r²SCAN+rVV10 run on Cs2AgNbS4 (space group Fddd) finished: unit-cell volume = 2030 Å³, number of atoms in the cell = 64